Simulation summary

Compound & Space group & Case & Theory & Calculated band gap with spin-orbit coupling [eV] & Calculated least direct gap [eV] & Calculated gap bowing [eV] \\
\hline
Mo(Se1−xOx)2 (x = 0.0285) & R3m & random alloy & DFT-HSE06 & 1.42 & 1.91 & 0.25 \\